DFT results

Task: estimate the r²SCAN result for BaAg2O2 in I4_1/amd.
Answer: highest Γ-point phonon frequency of the simulation cell 518.4 1/cm

Task: estimate the r2SCAN+rVV10 result for ZrSnS3 in P2_1/m.
Answer: electron occupation of the 4d subshell per zirconium atom 2.6, electron occupation of the 5s subshell per tin atom 1.8, DOS-weighted average of E − E_VBM over occupied Sn 5s states -5.86 eV, electron occupation of the 5p subshell per tin atom 1.7, electron occupation of the 3p subshell per sulfur atom 4.6 and DOS-weighted average of E − E_VBM over occupied S 3p states -3.52 eV